Calculated properties

- Al2Ga2Nd (space group I4/mmm): r²SCAN slope of ω(P) for the highest-energy phonon 6.1 cm-1/GPa, Gruneisen parameter of the highest phonon mode 1.73, smallest Gruneisen parameter of phonon modes at 50 cm-1 and above 1.44, bulk modulus of elasticity 82 GPa
- CaBe2Ge2-type Ni2LaAs2: r²SCAN slope of ω(P) for the highest-energy phonon 4.0 cm-1/GPa, Gruneisen parameter of the highest phonon mode 1.98, smallest Gruneisen parameter of phonon modes at 50 cm-1 and above 0.9, bulk modulus of elasticity 124 GPa
- GaInCuAgTe4 (space group I-4): r²SCAN+rVV10 slope of ω(P) for the highest-energy phonon 6.2 cm-1/GPa, Gruneisen parameter of the highest phonon mode 1.56, smallest Gruneisen parameter of phonon modes at 50 cm-1 and above -0.7, bulk modulus of elasticity 51 GPa
- GaAgTeS (space group I212121): r²SCAN+rVV10 slope of ω(P) for the highest-energy phonon 8.6 cm-1/GPa, Gruneisen parameter of the highest phonon mode 1.39, smallest Gruneisen parameter of phonon modes at 50 cm-1 and above -0.4, bulk modulus of elasticity 53 GPa
- ZnSrBaP2 (space group Cmc21): r²SCAN+rVV10 slope of ω(P) for the highest-energy phonon 5.8 cm-1/GPa, Gruneisen parameter of the highest phonon mode 0.99, smallest Gruneisen parameter of phonon modes at 50 cm-1 and above 0.4, bulk modulus of elasticity 47 GPa
- Mo2Se3S (space group P-6m2): r²SCAN+rVV10 slope of ω(P) for the highest-energy phonon 3.0 cm-1/GPa, Gruneisen parameter of the highest phonon mode 0.26, smallest Gruneisen parameter of phonon modes at 50 cm-1 and above 0.18, bulk modulus of elasticity 39 GPa
- FeB-type MnB: r²SCAN slope of ω(P) for the highest-energy phonon 3.6 cm-1/GPa, Gruneisen parameter of the highest phonon mode 1.26, smallest Gruneisen parameter of phonon modes at 50 cm-1 and above 1.26, bulk modulus of elasticity 268 GPa